Task: estimate the PBEsol result for TiTa2V5C4 [P3m1, #156].
Answer: unit cell volume (12 atoms) 139.8 Å³ and volume per atom 11.65 Å³

Q: What does r2SCAN give for Ba2Zr3Ti2O9 [P4/mmm, #123]?
A: The unit cell volume (Z = 1) is 224.8 Å³.

Q: What does MACE-MPA-0 (machine-learned potential) give for rock-salt TlBr?
A: The unit cell volume is 310.5 Å³ and the number of formula units Z is 4.

Q: What does r2SCAN+U give for BaWF5 [C2/c, #15]?
A: The unit cell volume (Z = 4) is 551.9 Å³ and the volume per atom is 19.71 Å³.

Task: estimate the PBEsol result for TiIrRhAl6 [P4mm, #99].
Answer: unit cell volume 156.8 Å³ and number of formula units Z 1

Q: What does r2SCAN+U give for SrMn4O8 [C2/m, #12]?
A: The unit cell volume is 362.4 Å³ and the number of atoms in the cell is 26.

Task: estimate the r2SCAN+rVV10 result for Rb3InO3 [P63/m, #176].
Answer: unit cell volume (Z = 2) 336.8 Å³

Task: estimate the PET-OMat-S (machine-learned potential) result for Co2TaSi3 [P-4m2, #115].
Answer: unit cell volume 84.15 Å³ and number of formula units Z 1

Task: estimate the AM05 result for Ti2PtIn [P4/mmm, #123].
Answer: unit cell volume 66.41 Å³ and number of atoms in the cell 4

Task: estimate the GFN1-xTB (tight binding) result for anatase TiO2 [I41/amd].
Answer: unit cell volume (Z = 4) 122.1 Å³

Q: What does r2SCAN give for TiMoSi [I41md, #109]?
A: The unit cell volume (12 atoms) is 194.1 Å³.

Task: estimate the EAM (force field) result for Fe2CoNi [P-6m2, #187].
Answer: unit cell volume 45.10 Å³, number of atoms in the cell 4 and volume per atom 11.28 Å³

Task: estimate the r2SCAN result for Cs2KZrOF5 [I4mm].
Answer: unit cell volume (Z = 2) 401.4 Å³

Q: What does r2SCAN+rVV10 give for Ba6As3O2 [I4/mmm, #139]?
A: The unit cell volume is 703.6 Å³ and the number of formula units Z is 2.

Task: estimate the HSE06+D3 result for MgVI4 [P2/m, #10].
Answer: unit cell volume (6 atoms) 205.3 Å³

Q: What does r2SCAN give for Ti6RhPt5 [C2/m, #12]?
A: The unit cell volume (24 atoms) is 366.2 Å³.

Q: What does HSE06+D3 give for baghdadite (Ca3ZrSi2O9)?
A: The unit cell volume (Z = 4) is 763.2 Å³.

Task: estimate the MACE-MPA-0 (machine-learned potential) result for ReMo3Sb2S4 [Pm].
Answer: unit cell volume 190.3 Å³, number of formula units Z 1 and volume per atom 19.03 Å³

Task: estimate the r2SCAN+D4 result for La4SbO4I [P-1, #2].
Answer: unit cell volume 451.4 Å³, number of atoms in the cell 20 and volume per atom 22.57 Å³

Task: estimate the r2SCAN+rVV10 result for SrAgI [P-3m1].
Answer: unit cell volume (Z = 2) 214.5 Å³ and volume per atom 35.75 Å³

Task: estimate the LDA result for B2NP [R3m, #160].
Answer: unit cell volume (hexagonal axes, 12 atoms) 102.2 Å³

Q: What does PBEsol give for MgHg3ZnS5 [R3m, #160]?
A: The unit cell volume (hexagonal axes) is 705.7 Å³ and the number of formula units Z is 3.

Q: What does PBE give for Cd3Al [P4/mmm]?
A: The unit cell volume (4 atoms) is 85.90 Å³.

Task: estimate the r2SCAN-L result for BAl2As3 [P3m1].
Answer: unit cell volume 119.4 Å³, number of formula units Z 1 and volume per atom 19.90 Å³